DFT results

V3Rh2Pt (P4/mmm); PBEsol (remark: doubtful); Drude plasma energy (along c) 5.793 eV